compound & symmetry & theory & result \\
\hline
PbSe & P6$_{3}$/mmc, hexagonal & r2SCAN & conventional cell volume (4 atoms) 119.5 Å³ \\
ordered Cd$_{0.25}$Mg$_{0.75}$Se & Pmm2, orthorhombic & MACE-MPA-0 (machine-learned potential) & volume of the unit cell (8 atoms) 222.7 Å³ \\
CsRbLi$_{2}$Mo$_{2}$O$_{8}$ & P3, trigonal & HSE06 & unit-cell volume 267.8 Å³; number of formula units Z 1 \\
NiFe & R-3m, rhombohedral & EAM (force field) & volume of the conventional unit cell (hexagonal axes, Z = 3) 67.44 Å³; volume per atom 11.24 Å³ \\
LaYTa$_{2}$O$_{8}$ & P2, monoclinic & PBEsol & volume of the conventional unit cell 153.9 Å³; number of formula units Z 1; volume per atom 12.83 Å³ \\
CsMnFeSe$_{3}$ & C222$_{1}$, orthorhombic & r2SCAN+rVV10 & unit cell volume (24 atoms) 647.5 Å³; volume per atom 26.98 Å³ \\
AgCoF$_{4}$ & Cmmm, orthorhombic & CHGNet 0.3.0 (machine-learned potential) & cell volume V (12 atoms) 168.1 Å³ \\
LaNi$_{4}$Al & Cmmm, orthorhombic & r2SCAN & conventional cell volume (Z = 2) 175.4 Å³ \\
rutile NbO$_{2}$ & - & r2SCAN & unit cell volume 70.62 Å³; number of atoms in the cell 6; volume per atom 11.77 Å³ \\
Lu2ZrF10 & P21 & r2SCAN & unit cell volume (26 atoms) 418.6 Å³; volume per atom 16.10 Å³ \\
Ba$_{2}$RuTiO$_{6}$ & P4/mmm, tetragonal & PBEsol & unit cell volume (10 atoms) 124.6 Å³ \\
Cu$_{2}$PBr & P-6m2, hexagonal & PBE+D3(BJ) & unit-cell volume (Z = 3) 241.7 Å³ \\